DFT results

Sr4GaBi in C2/c
functional: r2SCAN
unscreened plasma frequency: 2.02 eV
rms Fermi velocity ⟨v_F²⟩^(1/2): 5.91 ×10⁵ m/s
ρ0 × λ: 80.1 ×10⁻¹⁶ Ω m²
minimum plasma frequency: 0.82 eV
ωp,max: 3.24 eV
product of bulk resistivity and mean free path (ρ0λ) along the optimal axis: 36.5 ×10⁻¹⁶ Ω m²